SrGa₂Ge₂O₈ (space group P2₁/c, monoclinic)
functional: r2SCAN with the gap of HSE06, with independent particles
maximum principal long-wavelength index of refraction: 1.67
oscillator energy in the single-oscillator model of refractive index dispersion: 11.3 eV